We ran r2SCANh on pyrochlore praseodymium zirconate and found that its cell volume V (88 atoms) is 1241 Å³.
We ran r²SCAN on Y2CuAgSe4 [Pm] and found that its cell volume V (8 atoms) is 197.2 Å³.
When In3GaP3As [Amm2] is calculated with r2SCAN+rVV10, the cell volume V is 395.4 Å³ and the number of formula units Z is 2.
When caesium perchlorate [P4/nmm] is calculated with r²SCAN, the cell volume V is 221.8 Å³ and the number of atoms in the cell is 12.
We ran r2SCAN+D3(BJ) on Sc2Pt3Al [R-3m] and found that its cell volume V (hexagonal axes, 18 atoms) is 299.5 Å³ and its volume per atom is 16.64 Å³.
When BAl3P3As [P3m1] is calculated with GFN1-xTB (tight binding), the cell volume V is 153.1 Å³, the number of atoms in the cell is 8 and the volume per atom is 19.14 Å³.
When Hf2ZrSiO8 [I-4] is calculated with MS0, the cell volume V is 252.9 Å³ and the number of atoms in the cell is 24.
We ran PBEsol on KAu5 [P6/mmm] and found that its cell volume V is 124.6 Å³ and its number of formula units Z is 1.
We ran SevenNet-0 (machine-learned potential) on CaZnCl4 [I41/a] and found that its cell volume V is 583.6 Å³ and its number of atoms in the cell is 24.
We ran r²SCAN on lithium scandium oxide [R-3m] and found that its cell volume V (hexagonal axes) is 121.4 Å³ and its number of formula units Z is 3.
When La4OsRhFe2Si8 [Cm] is calculated with MACE-MPA-0 (machine-learned potential), the cell volume V (Z = 2) is 599.6 Å³.
We ran PBEsol on ScHfRu2 [Immm] and found that its cell volume V (Z = 2) is 129.2 Å³.
When Pd6Ge2Si [P-6] is calculated with PET-OMAD-S (machine-learned potential), the cell volume V is 130.4 Å³ and the number of atoms in the cell is 9.
We ran PET-MAD-S 1.6 (machine-learned potential) on RbAlO2 [Fd-3m] and found that its cell volume V is 515.6 Å³ and its number of formula units Z is 8.
When FePd2Pt2 [Cm] is calculated with MACE-MPA-0 (machine-learned potential), the cell volume V (Z = 2) is 149.5 Å³.
When Cu2SeTe [P-6m2] is calculated with LDA, the cell volume V is 71.79 Å³, the number of atoms in the cell is 4 and the volume per atom is 17.95 Å³.